## GaAl3Sb4 [Pm]
PET-MAD-S 1.6 (machine-learned potential) results
unit cell volume: 235.1 Å³
number of formula units Z: 1

## BReV [Cmcm]
r²SCAN results
volume of the conventional unit cell (12 atoms): 130.7 Å³

## BeCd3Se2Te2 [Pmm2]
r²SCAN results
cell volume: 229.2 Å³
number of formula units Z: 1

## LiCu2Si [Fm-3m]
GGA-PBEsol results
unit cell volume (Z = 4): 184.0 Å³

## Pb$_{2}$STe [C2/m]
PET-OMat-S (machine-learned potential) results
unit cell volume: 600.2 Å³
number of formula units Z: 4

## Fe$_{2}$NiPtSi$_{4}$ [Amm2]
GGA-PBEsol results
volume of the conventional unit cell: 192.6 Å³
number of atoms in the cell: 16

## rock salt BHf [Fm-3m]
GGA-PBEsol results
volume of the unit cell: 109.7 Å³
number of formula units Z: 4

## Mg2CuGaSe4 [I-42m]
r²SCAN results
conventional cell volume: 384.2 Å³
number of formula units Z: 2